Calculated properties

La3 O1 Zn1 in Cmcm by r2SCAN+rVV10 → elastic stiffness constant C11 98.3 GPa, elastic stiffness constant C12 37.0 GPa, elastic stiffness constant C13 43.3 GPa, elastic stiffness constant C22 81.2 GPa, elastic stiffness constant C23 40.9 GPa, elastic stiffness constant C33 103 GPa
Cr1 P1 W1 in Pnma by r²SCAN → elastic stiffness constant C44 165 GPa, elastic stiffness constant C55 86.4 GPa, elastic stiffness constant C66 154 GPa
Ni2 Tb2 Zn1 in Immm by r²SCAN → elastic stiffness constant C44 20.1 GPa, elastic stiffness constant C55 32.5 GPa, elastic stiffness constant C66 50.4 GPa
Tm5Ru2 in C2/c by r²SCAN → elastic stiffness constant C11 107 GPa, elastic stiffness constant C12 45.5 GPa, elastic stiffness constant C13 53.6 GPa, elastic stiffness constant C22 96.8 GPa, elastic stiffness constant C23 61.3 GPa, elastic stiffness constant C33 108 GPa
Ba2 S2 Se2 Sn1 in P2₁/m by r2SCAN+rVV10 → elastic stiffness constant C11 56.5 GPa, elastic stiffness constant C12 17.3 GPa, elastic stiffness constant C13 25.2 GPa, elastic stiffness constant C22 59.2 GPa, elastic stiffness constant C23 15.5 GPa, elastic stiffness constant C33 63.2 GPa
Al1 Ca1 Rh1 Si2 in I-4m2 by r²SCAN → elastic stiffness constant C11 181 GPa, elastic stiffness constant C12 64.5 GPa, elastic stiffness constant C13 78.5 GPa, elastic stiffness constant C33 231 GPa, elastic stiffness constant C44 77.8 GPa, elastic stiffness constant C66 54.0 GPa
Ca1 La2 N1 Sb1 in P4/mmm by r2SCAN+rVV10 → elastic stiffness constant C11 150 GPa, elastic stiffness constant C12 39.0 GPa, elastic stiffness constant C13 43.5 GPa, elastic stiffness constant C33 124 GPa, elastic stiffness constant C44 46.8 GPa, elastic stiffness constant C66 27.5 GPa
C₁₅H₂₂AlNO in P-1 by r2SCAN+rVV10 → elastic stiffness constant C11 15.3 GPa, elastic stiffness constant C12 5.6 GPa, elastic stiffness constant C13 3.7 GPa, elastic stiffness constant C22 20.5 GPa, elastic stiffness constant C23 8.6 GPa, elastic stiffness constant C33 32.0 GPa